With HSE06 hybrid DFT, we obtain for ytterbium replacing silicon (Yb_Si) in SiN1.333 glass (remark: this method missed its lab check in oxides; a learned potential made the glass) a standard deviation over sites of the vertical level above valence band (charge 0 to -1) of 0.72 eV and a standard deviation over sites of the vertical level above valence band (charge -2 to -1) of 0.56 eV.